| Compound | Space group | Functional | Constant-volume heat capacity at 50 K [J/(mol K)] | Constant-volume heat capacity at 100 K [J/(mol K)] | Constant-volume heat capacity at 200 K [J/(mol K)] | Constant-volume heat capacity at 298 K [J/(mol K)] | Constant-volume heat capacity at 600 K [J/(mol K)] | Constant-volume heat capacity at 1000 K [J/(mol K)] |
|---|---|---|---|---|---|---|---|---|
| Sr6YFe(BO3)6 | R-3 | r2SCAN+U | 96 | 259 | 442 | 544 | 691 | 752 |
| NiAlCrO4 | P4122 | r2SCAN+U | 6.3 | 32.2 | 88.2 | 121.8 | 158.2 | 168.0 |
| MoRuP | Pnma | r²SCAN | 10.2 | 33.9 | 57.9 | 66.0 | 72.6 | 74.1 |
| Sr₄RhNbO₈ | Cmmm | r²SCAN | 59 | 144 | 241 | 286 | 329 | 342 |
| PdCrO₄ | Cmmm | r²SCAN | 6.6 | 32.4 | 79.2 | 106.2 | 136.2 | 144.6 |
| EuFe₂As₂ | I4/mmm | r²SCAN | 44.0 | 83.0 | 110.5 | 118.0 | 123.0 | 124.0 |
| YBiV₂O₈ | I4̄m2 | r²SCAN | 44 | 110 | 187 | 227 | 274 | 289 |
| Ga₃AsTeSe₂ | Cm | r2SCAN+rVV10 | 60.9 | 114.8 | 154.0 | 164.5 | 172.2 | 173.6 |
| O3-NaScO2 | R-3m | r²SCAN | 5.6 | 27.6 | 63.2 | 79.6 | 94.0 | 97.6 |
| TaBe₃ | R3̄m | r²SCAN | 7.6 | 21.6 | 50.0 | 69.6 | 90.4 | 96.4 |
| Mn₃CrO₈ | P6₃mc | r2SCAN+U | 12 | 52 | 146 | 208 | 271 | 289 |
| Ag₂InAlSe₄ | I4̄ | r2SCAN+rVV10 | 84.0 | 137.6 | 176.8 | 188.0 | 196.8 | 198.4 |
| MgV5O12 | P1 | r2SCAN+U | 49 | 137 | 261 | 328 | 407 | 432 |
| BaSm2NiO5 | Immm | r2SCAN+U | 43.2 | 98.1 | 162.0 | 189.9 | 214.2 | 220.5 |
| ZnIr₂Se₄ | Fd3̄m | r²SCAN | 42.0 | 105.7 | 151.9 | 163.8 | 171.5 | 173.6 |
| ZrTi3N | Pm-3m | r²SCAN | 18.0 | 56.5 | 94.0 | 108.0 | 120.0 | 123.0 |
| Bi₄SnS₇ | P3̄m1 | r2SCAN+rVV10 | 116 | 208 | 269 | 286 | 295 | 298 |
| CrNb2O6 | C2/c | r2SCAN+U | 22.5 | 66.6 | 133.2 | 169.2 | 207.0 | 217.8 |
| B₁₃N₂ | C2/m | r²SCAN | 3 | 18 | 84 | 159 | 288 | 339 |
| Ca₂(C₂O₄)Cl₂·2H₂O | C2/m | r²SCAN | 40 | 118 | 200 | 245 | 309 | 346 |
| BaMnH₉ | P6₃/mmc | r²SCAN | 29 | 57 | 88 | 116 | 180 | 226 |
| Mg₄ZnO₅ | C2/m | r²SCAN | 9 | 51 | 142 | 189 | 232 | 243 |
| La2Ta2O7F2 | C2/m | r²SCAN | 46 | 124 | 217 | 260 | 304 | 316 |
| HgZnSe2 | P-4m2 | r2SCAN+rVV10 | 43.2 | 73.2 | 91.6 | 96.0 | 98.8 | 99.6 |
| Na₂CrF₄ | P2₁/c | r2SCAN+U | 29.4 | 81.9 | 135.1 | 154.0 | 168.7 | 172.2 |
| MgZnTe₂ | P3m1 | r2SCAN+rVV10 | 40.8 | 69.6 | 89.2 | 94.8 | 98.4 | 99.2 |
| La3NS3 | Pnma | r²SCAN | 46.9 | 101.5 | 145.6 | 159.6 | 170.8 | 172.9 |
| Mg₂CdTe₃ | Cc | r2SCAN+rVV10 | 64.2 | 105.0 | 134.4 | 142.2 | 147.6 | 148.8 |
| BaS2 | I4/mcm | r2SCAN+rVV10 | 26.7 | 49.8 | 64.8 | 69.6 | 73.5 | 74.4 |
| Hg₃HfSe₂Cl₆ | P2₁/c | r2SCAN+rVV10 | 133 | 214 | 270 | 286 | 295 | 298 |
| NaCl-type SnAs | - | r²SCAN | 23.8 | 40.4 | 47.2 | 48.6 | 49.6 | 49.8 |
| ZnNiFe₄O₈ | R3m | r2SCAN+U | 29 | 98 | 211 | 270 | 326 | 340 |